Calculated properties

formula & space group & functional & energy above the hull (EAH) [meV per atom] & atomisation energy per atom [eV per atom] & DOS(E$_F$) [per eV per atom] & γ$_{band}$ [mJ/(mol K²)] & ρ$_{calc}$ [g/cm^3] & formation energy E$_f$ calculated with spin–orbit coupling (SOC) [eV per atom] \\
\hline
HfTi3In2C2 & P3m1 & r2SCAN & 18 & 5.84 & 0.27 & 5.12 & 7.62 & -0.785 \\